First-principles data

PBE0-1/3 predicts that As substituting for Te (next to 1 Cd and 3 Zn) in Cd3Zn4S3Te4 (R3m) (1 in 12) (remark: doubtful: the run may have ended in a false, metastable or unconverged electronic or spin state) has a calculated largest Eg near the Fermi energy of 0.841 eV, a calculated HOMO-LUMO energy gap ΔEHL of 0.000 eV, a net magnetic moment of the simulation cell (spin only) of 0.000 μ_B and a maximum spin magnetic moment on a single atom of 0.125 μ_B. r²SCAN+rVV10 gives NaPuTeSe (R3m) a sodium electric field gradient (Vzz) of -0.053 ×10²¹ V/m², an EFG asymmetry parameter η at the Na site of 0.33, a modulus of the sodium nuclear quadrupole coupling e²Qq/h of 0.132 MHz, a highest zero-field quadrupole resonance frequency of the Na nuclei of 0.067 MHz, a tellurium electric field gradient (Vzz) of 3.02 ×10²¹ V/m² and an EFG asymmetry parameter η at the Te site of 0.64. r2SCAN meta-GGA predicts that the (11-22) surface plane of ErHPo (P-6m2, no. 187) has a surface energy γ of 0.70 J m-2. r²SCAN+rVV10 predicts that KAcTe₄ (P4/nbm, no. 125) has an average partial charge on potassium by Bader partitioning of 0.80 e, an average partial charge on actinium by Bader partitioning of 1.87 e and an average partial charge on tellurium by Bader partitioning of -0.67 e. HSE06 hybrid DFT gives a fluorine atom occupying a selenium lattice site (F_Se) in InSbSe (Cm, no. 8) (site 2a at 0.89 0 0.22) (remark: further charges may be stable) a (1-/1+) transition level above the valence band of 1.12 eV and a (1-/1+) transition level below the conduction band of 0.39 eV. r2SCAN meta-GGA predicts that KYMnWO6 (P21) has a bulk modulus B of 110 GPa. r²SCAN + SOC predicts that Cu2SiSe3 (Cc) (remark: The undoped crystal's own electrons and holes change the coefficient by 10 μV/K or more up to 10¹⁸ per cm³ at 600 K and up to 10¹⁹ at 900 K, and the second set's often at heavier doping and lower temperature too. Those values, of which some even have their sign reversed, hang on the gap, and on giving electrons and holes the same relaxation time. r2SCAN usually makes a gap too narrow. HSE06 gives these bands a gap of 1.37 eV) has an intrinsic S at 600 K of -350 uV/K and an intrinsic S at 900 K of -227 uV/K. DD-r²SCANH with spin-orbit coupling gives Ga₂SiTe (I-42d, no. 122) a calculated VBM–CBM gap of 1.28 eV. HSE06@PBE predicts that CaMg2Sb2 (P-3m1) (+3% biaxial strain in the (0001) plane, other dimensions held) has a calculated VBM–CBM gap of 1.16 eV. r2SCAN meta-GGA gives LaNiIrGa₂ (I-4m2, no. 119) a DOS at the Fermi level of 0.67 per eV per atom. r2SCAN meta-GGA predicts that Y₅Rh₂Cu (I4/mcm, no. 140) has an unscreened Drude plasma energy of 2.22 eV, a lowest of the three principal unscreened plasma energies of 2.05 eV, a lowest plasmon excitation energy of 10.78 eV, a localized surface plasmon resonance quality factor −ε1/ε2 at 633 nm of 0.14, an absorptance averaged over the solar spectrum in the opaque limit of 41 % and a visible light transmittance of a 10 nm film of 27 %. r²SCAN+U predicts that Na₇Co₂O₆ (Cc, no. 9) has a bulk modulus B of 50 GPa. r2SCAN meta-GGA gives Ce₂PuS₆ (Immm, no. 71) a number of 5d electrons per cerium atom in filled states of 2.0, a number of 4f electrons per cerium atom in filled states of 1.1, an occupied Ce 4f band centre relative to the VBM of -0.99 eV, a number of 6d electrons per plutonium atom in filled states of 2.3, a number of 5f electrons per plutonium atom in filled states of 5.1 and an occupied Pu 5f band centre relative to the VBM of -1.33 eV. HSE06 hybrid DFT gives PtZrO₄ (Cmmm, no. 65) a calculated minimum vertical gap between the valence and conduction bands of 2.07 eV. r2SCAN meta-GGA predicts that CaPtPb (Pnma, no. 62) has a bulk modulus B of 74 GPa. r2SCAN meta-GGA predicts that Ca5YGa6 (Immm) has a shortest Y–Ga bond length of 3.05 Å and a shortest Ca–Ga bond length of 3.10 Å.